Computed values

Q: What does r²SCAN give for ordered Rb0.5K1.5O (P-4m2)?
A: The heat of formation is -1.2 eV per atom.

Task: estimate the PET-OMAD-S+D3(BJ) (machine-learned potential) result for C8H6BrN (P-1).
Answer: heat of formation 0.0 eV per atom

In the lab, FeVO4 (P-1) shows a formation enthalpy of -277.72 kcal/mol (298 K).
Task: estimate the r2SCAN+U result for FeVO4 (Pnc2).
Answer: heat of formation -2.0 eV per atom

Task: estimate the r²SCAN result for Sc3NbAl8 (R3m).
Answer: heat of formation -0.5 eV per atom